Computed values

W₃Si₄ (#139) by r²SCAN => L* value 76, colour parameter a* 1, CIELAB b* 3, colour coordinate C* (CIELAB) 3
Ca₂Ir₃PtSn₄ (#115) by r²SCAN => L* value 79, colour parameter a* 2, CIELAB b* 10, colour coordinate C* (CIELAB) 10
FeCo₂Ir (#123) by r²SCAN => L* value 79, colour parameter a* 5, CIELAB b* -1, colour coordinate C* (CIELAB) 5
NiPd₂Sb₂ (#72) by r²SCAN => L* value 81, colour parameter a* 2, CIELAB b* 1, colour coordinate C* (CIELAB) 2
YAu₂ (#139) by r²SCAN => L* value 78, colour parameter a* -1, CIELAB b* 11, colour coordinate C* (CIELAB) 11
Ca₂Au₂Al₆Si₃ (#107) by r²SCAN => L* value 77, colour parameter a* 0.00, CIELAB b* -5, colour coordinate C* (CIELAB) 5
La₆As₂SeS₃ (#12) by r2SCAN+rVV10 => L* value 48, colour parameter a* -12, CIELAB b* -14, colour coordinate C* (CIELAB) 19
Fe₃Sn₂S₂ (#166) by r²SCAN => L* value 76, colour parameter a* -1, CIELAB b* 11, colour coordinate C* (CIELAB) 11
FeAu₄ (#139) by r²SCAN => L* value 80, colour parameter a* 8, CIELAB b* 2, colour coordinate C* (CIELAB) 9
Ca₃Cu₂Ga₇ (#166) by r²SCAN => L* value 83, colour parameter a* 2, CIELAB b* 2, colour coordinate C* (CIELAB) 3
Y3Zn2Al7 (R-3m) by r²SCAN => L* value 83, colour parameter a* 0.00, CIELAB b* 1, colour coordinate C* (CIELAB) 1
RhCu₅Zn₆ (#65) by r²SCAN => L* value 84, colour parameter a* 4, CIELAB b* 13, colour coordinate C* (CIELAB) 14
HfAg (#129) by r²SCAN => L* value 79, colour parameter a* 1, CIELAB b* 0.00, colour coordinate C* (CIELAB) 1
Y₂Au (#62) by r²SCAN => L* value 77, colour parameter a* -2, CIELAB b* 9, colour coordinate C* (CIELAB) 9
NiCuAuZn (#216) by r²SCAN => L* value 81, colour parameter a* -3, CIELAB b* 0.00, colour coordinate C* (CIELAB) 3
Ca₃Sn₅ (#63) by r²SCAN => L* value 84, colour parameter a* -2, CIELAB b* 4, colour coordinate C* (CIELAB) 4